DFT results

[r²SCAN+rVV10] Fr4TiSe4 in I-42m: effective hole mass parallel to the ab plane = 3.0 m₀, mh* (∥ c) = 1.7 m₀
[DFT-r2SCAN] LiAlGeS₄ in I-4, No. 82: effective hole mass parallel to the ab plane = 2.5 m₀, mh* (∥ c) = 3.1 m₀
[r²SCAN+U] La₂FeInO₆ in P2₁/c, No. 14: effective mass of holes along c* = 0.92 m₀, b-axis hole effective mass = 1.5 m₀, mh* along a = 1.6 m₀
[r²SCAN+U] Ca₃Fe₂Re₂O₁₂ in P1, No. 1: hole eff. mass (2° from [11−1]) = 4.6 m₀, effective mass of holes at 29° to the ac-plane normal = 8.2 m₀
[r²SCAN+rVV10] C₁₅H₁₄BrNO in P-1, No. 2: hole eff. mass (2° from [101]) = 3.0 m₀, hole eff. mass (13° from [11−1]) = 9.8 m₀, hole eff. mass (6° from [1−10]) = 18 m₀
[r²SCAN+rVV10] GeSb₂Se₄ in R-3m, No. 166: effective hole mass parallel to the ab plane = 0.19 m₀, mh* (∥ c) = 0.31 m₀
[r²SCAN+rVV10] K₃Y₃ZrSe₈ in R-3m, No. 166: effective hole mass parallel to the ab plane = 0.49 m₀, mh* (∥ c) = 6.7 m₀
[DFT-r2SCAN] cristobalite-type phosphorus oxynitride in I2₁2₁2₁, No. 24: b-axis hole effective mass = 1.7 m₀, mh* along a = 2.6 m₀, mh* (∥ c) = 2.7 m₀
[DFT-r2SCAN] titanium oxyfluoride in P4/mmm, No. 123: effective hole mass parallel to the ab plane = 3.2 m₀, mh* (∥ c) = 0.43 m₀
[r²SCAN+rVV10] C₅H₉ErN₂O₈ in C222₁, No. 20: mh* (∥ c) = 2.4 m₀, b-axis hole effective mass = 15 m₀, mh* along a = 25 m₀
[r²SCAN+rVV10] Ca₃InSb₃ in Pnma, No. 62: mh* (∥ c) = 0.19 m₀, mh* along a = 0.47 m₀, b-axis hole effective mass = 0.49 m₀
[DFT-r2SCAN] Cu2InAlSe4 in I-42m: effective hole mass parallel to the ab plane = 0.70 m₀, mh* (∥ c) = 0.96 m₀
[DFT-r2SCAN] CaAuF₆ in P-1, No. 2: mh* along [01−1] = 0.89 m₀
[DFT-r2SCAN] La₃FeGaS₇ in P6₃, No. 173: effective hole mass parallel to the ab plane = 46 m₀, mh* (∥ c) = 1.7 m₀
[DFT-r2SCAN] TlSrIO₆ in P-31c, No. 163: effective hole mass parallel to the ab plane = 11 m₀, mh* (∥ c) = 11 m₀
[r²SCAN+rVV10] Rb₂AsHCl₆ in Cm, No. 8: effective mass of holes at 11° to the ab-plane normal = 1.3 m₀, hole eff. mass (11° from a) = 2.6 m₀, b-axis hole effective mass = 7.0 m₀